{"formula": "orthorhombic ordered Mg0.75Cd0.25O", "sg": "Cmmm, #65", "xc": "GGA-PBEsol", "volume of the conventional unit cell [Å³]": 166.4, "number of atoms in the cell": 16, "volume per atom [Å³]": 10.40}
{"formula": "tetragonal CdSb2", "sg": "I4_122, #98", "xc": "r2SCAN+rVV10", "volume of the conventional unit cell (12 atoms) [Å³]": 377.3}
{"formula": "tetragonal N2TiZr", "sg": "P4/mmm, #123", "xc": "GGA-PBEsol", "volume of the conventional unit cell [Å³]": 42.66, "number of formula units Z": 1}
{"formula": "monoclinic Mn2Na3O6Pu", "sg": "C2/m, #12", "xc": "r2SCAN+U", "volume of the conventional unit cell (24 atoms) [Å³]": 295.0, "volume per atom [Å³]": 12.29}
{"formula": "orthorhombic Cd4SSeTe2", "sg": "Pmm2, #25", "xc": "Stillinger-Weber (force field)", "volume of the conventional unit cell [Å³]": 239.3, "number of formula units Z": 1}
{"formula": "orthorhombic Co2Ge6Mn3Pt", "sg": "Cmmm, #65", "xc": "GGA-PBEsol", "volume of the conventional unit cell (Z = 2) [Å³]": 351.1, "volume per atom [Å³]": 14.63}
{"formula": "tetragonal Cl5Cs2Zn", "sg": "P4/mmm, #123", "xc": "r2SCAN+SOC", "volume of the conventional unit cell (Z = 1) [Å³]": 257.4}
{"formula": "orthorhombic digallium triselenide (Ga2Se3)", "sg": "Cmc2_1, #36", "xc": "MACE-MPA-0+D3(BJ) (machine-learned potential)", "volume of the conventional unit cell [Å³]": 464.9, "number of atoms in the cell": 20}